First-principles data

| crystal | space group | case | theory | remark | result |
|---|---|---|---|---|---|
| BaVAsO6 | P312 | - | HSE06 | - | electronic permittivity 4.06; refractive index 2.02; birefringence 0.311; reflectance below the gap 0.113; electronic polarisability 14.9 Å³ per formula unit |
| CaPtGe | Pnma | - | r²SCAN | - | bulk modulus 100 GPa |
| non-crystalline Al2HfO5 | - | Se atom occupying an O site (SeO), averaged over sites | HSE06 | this method missed its lab check; a learned potential made the glass | vertical level above valence band (charge +2 to +1) 4.86 eV; vertical level below conduction band (charge +2 to +1) 0.91 eV; vertical level above valence band (charge +1 to +2) 0.29 eV; vertical level below conduction band (charge +1 to +2) 5.44 eV; vertical level above valence band (charge +1 to 0) 3.61 eV; vertical level below conduction band (charge +1 to 0) 2.12 eV |
| BaCuScTe3 | Cmcm | (011)-oriented surface, terminated by Cu over 2 Te, from the bulk band edges | HSE06 | - | surface electron affinity 4.2 eV |
| La6YIn2 | C2/m | - | r²SCAN | - | interband ε2 (3 eV) 8.9; interband ε2 (5 eV) 5.2 |
| P213 CoSi(100) on P42/mnm FeGa3(001) | - | - | r²SCAN+rVV10 | this method failed a lab check: work of separation | work of separation 2.73 J/m² |
| AgMgP2O7 | C2 | - | r²SCAN | - | electron mass (at 24° from [101]) 5.0 m_e; electron mass (along b) 10 m_e; electron mass (at 2° from [10−1]) 34 m_e |
| ScGe | Cmcm | dilute As dopant | r²SCAN | it replaces Ge | heat of solution at saturation 0.88 eV; change of volume -0.1 Å³ per solute atom |
| chalcopyrite BeSnP2 | - | Be-site vacancy (VBe) | r²SCAN with HSE06 band edges | further charges may be stable | transition level above valence band (+2/+1) 0.32 eV; transition level below conduction band (+2/+1) 1.33 eV; transition level above valence band (+1/0) 0.68 eV; transition level below conduction band (+1/0) 0.96 eV; transition level above valence band (0/-2) 0.89 eV; transition level below conduction band (0/-2) 0.75 eV |
| Cd4HgS4Se | P1 | In substituting for Cd (site 1 of 4), 1 in 12 | r²SCAN | - | computed widest gap near the Fermi level 0.801 eV; computed gap between filled and empty levels 0.000 eV |
| Nd3CuGeS7 | P63 | - | r²SCAN | - | hole mass (in the ab plane) 1.1 m_e; hole mass (along c) 5.2 m_e |
| MnGa | R-3m | - | r²SCAN | - | states at the Fermi level 0.54 per eV per atom |